Computed values

O9 Ta2 V4 [P3̄c1, #165], temperature: 300
functional: Boltzmann equation in r2SCAN
remark: without scattering by spins
mean phonon thermal conductivity at 300 K calculated with the r2SCAN functional: 12.3 W/(m K)
r2SCAN BTE phonon thermal conductivity κ_ph in the direction of poorest heat conduction at 300 K: 11.71 W/(m K)
κ_L,max/κ_L,min at 300 K (r2SCAN, BTE): 1.15